At the PET-OMat-S (machine-learned potential) level, PtAg5 [Cmmm] shows a unit-cell volume of 207.5 Å³, a number of formula units Z of 2 and a volume per atom of 17.29 Å³.
At the rigid-ion Morse (force field) level, GeSiO4 [Imm2, no. 44] shows a conventional cell volume of 426.4 Å³ and a number of atoms in the cell of 48.